Calculated properties

Within r2SCAN meta-GGA, YAgAl<sub>4</sub>Ge<sub>2</sub> (space group R-3m, no. 166) (remark: metallic, and in good metals electrons carry most of the heat) is found to have a bulk-to-shear modulus ratio of 1.68, a longitudinal acoustic velocity of 5.70 km/s, a v<sub>t</sub> of 3.29 km/s, a mean sound velocity v<sub>m</sub> of 3.65 km/s, a T<sub>D</sub> of 401 K and a κ<sub>ph</sub>,min of 0.93 W/(m·K).
A neutral Ge self-interstitial (Ge<sub>i</sub>) in Sc<sub>7</sub>Ge<sub>2</sub>Te<sub>2</sub> (space group Imm2, no. 44) (33-atom cell) was studied in HSE06 hybrid DFT, where its density of states within about 0.4 eV of the Fermi energy equals 0.581 states/eV per atom.